{"formula": "film of tetragonal SrO2(001) on hexagonal AlN(10-10)", "xc": "r²SCAN+rVV10 with HSE06 band edges", "valence band offset (film relative to the substrate) [eV]": -0.0805, "conduction band offset (film relative to the substrate) [eV]": -1.02}
{"formula": "film of cubic SrF2(110) on monoclinic XeF4(10-2)", "xc": "r²SCAN+rVV10 with HSE06 band edges", "valence band offset (film relative to the substrate) [eV]": -1.17, "conduction band offset (film relative to the substrate) [eV]": 3.26}
{"formula": "film of cubic KCl(100) on half-Heusler YNiSb(110), fit 3", "xc": "r²SCAN+rVV10 with HSE06 band edges", "valence band offset (film relative to the substrate) [eV]": -4.71, "conduction band offset (film relative to the substrate) [eV]": 1.48}
{"formula": "film of tetragonal RbAgO(101) on orthorhombic BiTaO4(010)", "xc": "r²SCAN+rVV10 with HSE06 band edges", "valence band offset (film relative to the substrate) [eV]": 2.26, "conduction band offset (film relative to the substrate) [eV]": 0.927}
{"formula": "film of cubic Rb2TeCl6(111) on hexagonal CaIn2P2(0001)", "xc": "r²SCAN+rVV10 with HSE06 band edges", "valence band offset (film relative to the substrate) [eV]": -1.29, "conduction band offset (film relative to the substrate) [eV]": 0.645}
{"formula": "film of orthorhombic SrHfO3(010) on cubic Ge(100)", "xc": "r²SCAN+rVV10 with dielectric-dependent hybrid r²SCAN band edges", "remark": "this method missed its lab check", "valence band offset (film relative to the substrate) [eV]": -4.11, "conduction band offset (film relative to the substrate) [eV]": 2.09, "experiment": "the interface of SrHfO3 with Ge: valence band offset 3.27 eV (Ge's edge is the higher)"}
{"formula": "film of corundum-type Cr2O3(0001) on cubic MgS(100), fit 2", "xc": "r²SCAN+rVV10 with HSE06 band edges", "valence band offset (film relative to the substrate) [eV]": -1.85, "conduction band offset (film relative to the substrate) [eV]": -1.14}
{"formula": "F-43m AlAs(110) on I-42d CuGaSe2(110)", "xc": "r²SCAN+rVV10 with HSE06 band edges", "valence band offset (film relative to the substrate) [eV]": -0.118, "conduction band offset (film relative to the substrate) [eV]": 0.498}
{"formula": "R-3m Ge4As2Te7(0001) on Pm-3m Mg3NF3(100)", "xc": "r²SCAN+rVV10 with HSE06 band edges", "valence band offset (film relative to the substrate) [eV]": 1.83, "conduction band offset (film relative to the substrate) [eV]": -3.49}
{"formula": "Pnma Sr2Si(001) on Fm-3m SrS(100)", "xc": "r²SCAN+rVV10 with HSE06 band edges", "valence band offset (film relative to the substrate) [eV]": 2.79, "conduction band offset (film relative to the substrate) [eV]": 0.169}
{"formula": "film of GaSe(0001) (P63/mmc) on orthorhombic P(010)", "xc": "r²SCAN+rVV10 with HSE06 band edges", "valence band offset (film relative to the substrate) [eV]": -0.84, "conduction band offset (film relative to the substrate) [eV]": 0.56}
{"formula": "film of tetragonal ZnGeP2(110) on tetragonal CuInS2(110)", "xc": "r²SCAN+rVV10 with HSE06 band edges", "valence band offset (film relative to the substrate) [eV]": 0.195, "conduction band offset (film relative to the substrate) [eV]": 0.874}
{"formula": "F-43m AlP(110) on Fd-3m MgAl2O4(110)", "xc": "r²SCAN+rVV10 with HSE06 band edges", "valence band offset (film relative to the substrate) [eV]": 3.11, "conduction band offset (film relative to the substrate) [eV]": -1.89}
{"formula": "film of cubic InSb(110) on cubic CdTe(110)", "xc": "r²SCAN+rVV10 with HSE06 band edges", "valence band offset (film relative to the substrate) [eV]": 0.735, "experiment": "the interface of InSb with CdTe: valence band offset 0.87 eV (InSb's edge is the higher)"}
{"formula": "Pnma Sb2S3(100) on P63/m Si3N4(10-10)", "xc": "r²SCAN+rVV10 with HSE06 band edges", "valence band offset (film relative to the substrate) [eV]": 0.357, "conduction band offset (film relative to the substrate) [eV]": -3.65}
{"formula": "film of rhombohedral BaSiF6(10-10) on cubic RbHgF3(100)", "xc": "r²SCAN+rVV10 with HSE06 band edges", "valence band offset (film relative to the substrate) [eV]": -3.04, "conduction band offset (film relative to the substrate) [eV]": 5.05}
{"formula": "film of polar orthorhombic ZrO2(110) on cubic InP(110)", "xc": "r²SCAN+rVV10 with HSE06 band edges", "valence band offset (film relative to the substrate) [eV]": -2.86, "conduction band offset (film relative to the substrate) [eV]": 1.26}
{"formula": "film of zircon-type ZrSiO4(100) on tetragonal CuInSe2(101)", "xc": "r²SCAN+rVV10 with HSE06 band edges", "valence band offset (film relative to the substrate) [eV]": -3.53, "conduction band offset (film relative to the substrate) [eV]": 2.22}
{"formula": "film of cubic NaCl(110) on orthorhombic Sr3As4(010), fit 2", "xc": "r²SCAN+rVV10 with HSE06 band edges", "valence band offset (film relative to the substrate) [eV]": -4.13, "conduction band offset (film relative to the substrate) [eV]": 1.42}
{"formula": "film of cubic BaF2(110) on rhombohedral Sr3P2O8(01-12)", "xc": "r²SCAN+rVV10 with HSE06 band edges", "valence band offset (film relative to the substrate) [eV]": -2.13, "conduction band offset (film relative to the substrate) [eV]": -0.826}
{"formula": "film of chalcopyrite MgGeAs2(110) on tetragonal CuInSe2(110)", "xc": "r²SCAN+rVV10 with dielectric-dependent hybrid r²SCAN band edges", "remark": "not checked against measurements", "valence band offset (film relative to the substrate) [eV]": -0.03, "conduction band offset (film relative to the substrate) [eV]": 0.88}
{"formula": "film of columbite-type CaNb2O6(110) on stannite-type Ag2ZnSnS4(001), fit 2", "xc": "r²SCAN+rVV10 with HSE06 band edges", "valence band offset (film relative to the substrate) [eV]": -3.03, "conduction band offset (film relative to the substrate) [eV]": 0.932}
{"formula": "film of orthorhombic SnS(100) on trigonal CaMg2Bi2(10-11)", "xc": "r²SCAN+rVV10 with HSE06 band edges", "valence band offset (film relative to the substrate) [eV]": -1.27, "conduction band offset (film relative to the substrate) [eV]": -0.615}
{"formula": "film of cubic ZrO2(110) on cubic AlAs(110)", "xc": "r²SCAN+rVV10 with HSE06 band edges", "valence band offset (film relative to the substrate) [eV]": -3.15, "conduction band offset (film relative to the substrate) [eV]": -0.131}
{"formula": "film of ilmenite-type CaSnO3(10-14) on tetragonal AlGaAs2(112) [zincblende (110)]", "xc": "r²SCAN+rVV10 with HSE06 band edges", "valence band offset (film relative to the substrate) [eV]": -3.14, "conduction band offset (film relative to the substrate) [eV]": -0.09}
{"formula": "film of hexagonal MoS2(0001) on cubic perovskite KMgH3(110)", "xc": "r²SCAN+rVV10 with HSE06 band edges", "valence band offset (film relative to the substrate) [eV]": 0.30, "conduction band offset (film relative to the substrate) [eV]": -1.87}
{"formula": "R-3 BiI3(01-12) on P63mc CdSe(10-10)", "xc": "r²SCAN+rVV10 with HSE06 band edges", "valence band offset (film relative to the substrate) [eV]": -0.34}
{"formula": "film of monoclinic InNbO4(11-1) on orthorhombic BaNb2O6(001)", "xc": "r²SCAN+rVV10 with HSE06 band edges", "valence band offset (film relative to the substrate) [eV]": -0.104, "conduction band offset (film relative to the substrate) [eV]": 0.423}
{"formula": "film of rhombohedral RbSmSe2(10-14) on hexagonal MoTe2(0001)", "xc": "r²SCAN+rVV10 with HSE06 band edges", "remark": "4f levels left out", "valence band offset (film relative to the substrate) [eV]": -0.02, "conduction band offset (film relative to the substrate) [eV]": 1.29}
{"formula": "film of tetragonal Ba3In2O6(001) on monoclinic Li3TaO4(001)", "xc": "r²SCAN+rVV10 with HSE06 band edges", "valence band offset (film relative to the substrate) [eV]": 1.13, "conduction band offset (film relative to the substrate) [eV]": -2.91}
{"formula": "film of orthorhombic perovskite CaMnO3(100) on monoclinic InTaO4(110)", "xc": "r²SCAN+rVV10 with HSE06 band edges", "valence band offset (film relative to the substrate) [eV]": 0.37, "conduction band offset (film relative to the substrate) [eV]": -3.08}
{"formula": "film of cubic GaSb(100) on defect chalcopyrite ZnAl2Te4(100)", "xc": "r²SCAN+rVV10 with HSE06 band edges", "valence band offset (film relative to the substrate) [eV]": 0.898, "conduction band offset (film relative to the substrate) [eV]": -0.684}